First-principles data

triclinic Ag$_{2}$HgGeSe$_{2}$S$_{2}$ (P1) | r²SCAN+rVV10 | total spin moment per formula unit: 0.00 μB